DFT results

crystal	symmetry	case	experiment	theory	remark	result
Ir1 Mn1 Ru1 Si1	F-43m	-	-	DFT (r2SCAN)	-	electrons per atom (filled shells, Si 3p) 2.8; band centre from the Fermi level (filled shells, Si 3p) -5.26 eV
As3 B4 Ga2 Sb3	P3m1	-	-	r²SCAN+D3(BJ)	-	calculated smallest direct gap 0.408 eV
Mn8 Nb3 Sc1	Cm	-	-	DFT (r2SCAN)	-	mean Bader charge (Sc) 1.48 e; mean Bader charge (Nb) 0.53 e; mean Bader charge (Mn) -0.38 e
Nb1 Se1 Te1	R3m	-	-	rVV10	-	energy of formation -0.58 eV/atom
C13H12Br2N2OZn	P-1	-	-	r²SCAN+rVV10	-	quadrupole coupling size (O) 14.8 MHz; highest NQR line (O) 4.33 MHz
As2 Ba1 O6	P63/mcm	-	-	DFT (r2SCAN)	-	electrons per atom (filled shells, O 2p) 5.0; band centre from the valence band top (filled shells, O 2p) -2.10 eV
2H-MoSe2	P63/mmc	-	electronic permittivity 17.1 (2H, in the basal plane, infrared reflectivity)	r²SCAN+rVV10 and r²SCAN	-	strongest Raman line 248 cm-1; strongest Raman line percent of area 78; strongest Raman line efficiency 3900 ×10⁻⁹ per cm per sr; total Raman efficiency 5000 ×10⁻⁹ per cm per sr; mean electronic permittivity 12.90
B2 Ba1 Pt8 Sr1	P6/mmm	-	-	DFT (r2SCAN)	-	interband ε2 (3 eV) 13; interband ε2 (5 eV) 5.5
Si3 Sr2 Zn1	Cm	constrained to the Sr2ZnAl3 lattice	-	DFT-PBEsol	doubtful: a control may not isolate what it is meant to, or may not be quite as described	density of states within about 0.2 eV of the Fermi level 0.451 states/eV per atom; Drude plasma energy (mean over directions) 3.553 eV; resistivity times mean free path, ρλ (mean over directions) 21.58 10⁻¹⁶ Ω m²
Au3VTe4	P-43m	-	-	DFT-PBEsol	-	lowest optical phonon at the zone centre (negative if imaginary) 35.13 cm⁻¹; birefringence (extraordinary less ordinary index) 0.000
B4 Mg1 Ni1	Cmmm	-	-	DFT (r2SCAN)	-	shear modulus 119 GPa; Young's modulus 296 GPa; Poisson ratio 0.25; density 4.05 g/cm³; hydrostatic bulk modulus 190 GPa; universal anisotropy index 0.72
K1 Li2 S2 Sb1 Se2	Fmm2	-	-	r²SCAN+D3(BJ)	-	static permittivity 7.7